First-principles data

r2SCAN gives LaMg2Ag2Sn2 [R-3m] an enthalpy of formation of -0.44 eV/atom.